First-principles data

When AlBNAs [R3m, No. 160] (+2.4% biaxial strain in the (10-10) plane) is calculated with DFT (r2SCAN), the strain perpendicular to the (10-10) plane is -0.813 %.